Calculated properties

r2SCAN shifted to the HSE06 gap gives CuNiFe2Cr8S16 (R3m) a calculated onset above band gap of 0.16 eV, an onset of direct absorption at 10 per μm of 1.07 eV, a direct absorption at 589 nm of 41 per μm and an efficiency of an ideal solar cell 0.5 μm thick by direct absorption of 25.0 %.
r2SCAN gives SrCaAl4 (F-43m) a volume of 22.2 Å³ per atom.
r2SCAN+U gives CaMnO2 (P4/mmm) a largest spin moment within a sphere of 4.33 μB.
r2SCAN gives Nb5Te (Cmmm) an energy of formation of -0.10 eV per atom.
r2SCAN gives NiRh2Al3 (P4/mmm) a permittivity at 633 nm (ε1) of -2.2 and a permittivity at 633 nm (ε2) of 12.
r2SCAN+rVV10 predicts that ZnC2O4N4H6 (Pc) has an elastic constant (C44) of 15.3 GPa, an elastic constant (C55) of 21.6 GPa, an elastic constant (C66) of 19.4 GPa, an elastic constant (C15) of 13.7 GPa, an elastic constant (C25) of 7.1 GPa and an elastic constant (C35) of 14.2 GPa.
HSE06 gives K2C2N8·2H2O (P2_1/c) a calculated least direct gap of 5.63 eV.
SCAN predicts that Ba3Lu2Ag2O5Te2 (I4/mmm) has a density of 7.56 g/cm³.